DFT results

| compound | symmetry | theory | result |
|---|---|---|---|
| SnCd2STe2 | Imm2 | GGA-PBEsol | unit cell volume (12 atoms) 310.7 Å³; volume per atom 25.89 Å³ |
| Ca6SiGeN2 | Fm-3m | MACE-MPA-0 (machine-learned potential) | unit cell volume 959.7 Å³; number of atoms in the cell 40; volume per atom 23.99 Å³ |
| Na3CuF4 | R3m | r²SCAN+rVV10 | cell volume V (hexagonal axes, 48 atoms) 595.2 Å³ |
| ZrScNi7 | Cm | SevenNet-l3i5 (machine-learned potential) | unit cell volume (18 atoms) 231.0 Å³ |